First-principles data

r2SCAN0, of the electrons alone, at long wavelengths gives orthorhombic Cs2Ge4O9 (cesium tetragermanate) [P212121, no. 19] an index of refraction of 1.647 and a birefringence Δn of 0.006.